Computed values

Calculations on Pb₄La₂O₇ in P1̄, No. 2 (gap: HSE06, wavelength: 589, thickness: 500) with an independent-particle absorption spectrum with spin-orbit coupling (r2SCAN, with HSE06's shift) yield a calculated SOC-included offset of the absorption edge above E_g of 0.04 eV, a SOC-included refractive index at a wavelength of 589 nm of 2.32 and a birefringence Δn at 589 nm including spin-orbit coupling of 0.112.